Simulation summary

Calculations on cuprous selenide (#96) with DFT (r2SCAN) yield an energy of formation of -0.10 eV per atom. In the lab, Cu2Se (phase not stated) shows a formation enthalpy of -59.4 kJ/mol (298 K).
Calculations on Ti7WN8 (#225) with DFT (r2SCAN) yield a density of 6.86 g/cm³, a cohesive energy of 6.65 eV/atom and a states at Fermi level of 0.41 per eV per atom.
Calculations on melt-quenched amorphous SrO–SiO2–La2O3 (51 mol% SrO, 44.8 mol% SiO2, 4.2 mol% La2O3) with DFT (r2SCAN) (remark: a learned potential made the glass) yield a calculated gap with tail states of 4.146 eV.
Calculations on Ba5Ti2As6 (#55) with r2SCAN+rVV10 shifted to the HSE06 gap yield a refractive index at long wavelengths of 3.08, an electronic permittivity of 9.46, a refractive index at 589 nm of 3.59, a birefringence at long wavelengths of 0.233, a birefringence at 589 nm of 0.187 and an onset of direct absorption at 1 per μm of 1.31 eV.
Calculations on YPd2Ga5 (#71) with DFT (r2SCAN) yield a states at the Fermi level per eV per atom of its element (Y 4d) of 0.44, a states at the Fermi level per eV per atom of its element (Pd 4d) of 0.17, a states at the Fermi level per eV per atom of its element (Ga 4s) of 0.059 and a states at the Fermi level per eV per atom of its element (Ga 4p) of 0.21.
With DFT (r2SCAN), we obtain for Pd3Zn7 (C2/m) an elastic constant (C11) of 200 GPa, an elastic constant (C12) of 117 GPa, an elastic constant (C13) of 77.8 GPa, an elastic constant (C22) of 155 GPa, an elastic constant (C23) of 130 GPa and an elastic constant (C33) of 196 GPa.
Calculations on Zr2Ge (P-62m) with DFT (r2SCAN) yield a rms displacement along one axis at 298 K (Zr) of 0.067 Å and a rms displacement along one axis at 298 K (Ge) of 0.073 Å.
Calculations on Ti3TaIn2 (#123) (at 10 gigapascals) with MACE-MPA-0 (machine-learned potential) yield a lowest optical phonon at the zone centre (negative if imaginary) of 92.67 cm⁻¹.
Calculations on NaAg2PSe4 (#121) with r2SCAN+rVV10 yield an energy above hull of 32 meV/atom, a cohesive energy of 3.10 eV/atom and a density of 4.89 g/cm³.
With DFT (r2SCAN), we obtain for Na6Be8O11 (#2) (remark: without LO-TO splitting) a top optical phonon of 1100 cm⁻¹.
Calculations on Mo2Zn9Ga3 (P-3m1) with DFT (r2SCAN) yield a resistivity at 300 K (a) of 29 μΩ cm and a resistivity at 300 K (c) of 23 μΩ cm.
Calculations on I41md TaAs(001) on Pbca PdS2(001) with r2SCAN+rVV10 yield a shortest distance across of 2.35 Å and an interface dipole of -0.648 eV.